Computed values

Co₂MnNb₄Se₁₂ [C2/m] was studied in r2SCAN+rVV10, where its net magnetization equals 0.01 μB per atom. AlVO₄ [P2/c] was studied in r2SCAN meta-GGA, where its net magnetization equals 0.00 μB per atom. Within r2SCAN+U, SrCoF₅ [C2/c] is found to have a net magnetization of 0.00 μB per atom. CoRhO₄ [P2/m] was studied in r2SCAN meta-GGA, where its net magnetization equals 0.29 μB per atom. Within r2SCAN meta-GGA, Zr12TiAl3 [P4/mmm] is found to have a net magnetization of 0.00 μB per atom. Within r2SCAN meta-GGA, Fe₄Ni₁₅Sb [P4/mmm] is found to have a net magnetization of 0.00 μB per atom. YTi2Ge2 [I4/mmm] was studied in r2SCAN meta-GGA, where its net magnetization equals 0.00 μB per atom. FeIr5 [Cmmm] was studied in r2SCAN meta-GGA, where its net magnetization equals 0.00 μB per atom. Within r2SCAN meta-GGA, ScRhNi₂ [P4/mmm] is found to have a net magnetization of 0.28 μB per atom. Within r2SCAN meta-GGA, Ca5MgZn [P4/mmm] is found to have a net magnetization of 0.14 μB per atom. Within r2SCAN meta-GGA, Fe₄Co₃Pt₂ [Imm2] is found to have a net magnetization of 2.01 μB per atom. Within r2SCAN+U, Ba₂Ni₃F₁₀ [C2/m] is found to have a net magnetization of 0.00 μB per atom.